compound & space group & method & result \\
\hline
hexagonal CO2 & P6222 & r²SCAN & unit cell volume 72.20 Å³; number of atoms in the cell 9 \\
tetragonal KBe4As3 & P4/mmm & AM05 & unit-cell volume 137.8 Å³; number of atoms in the cell 8 \\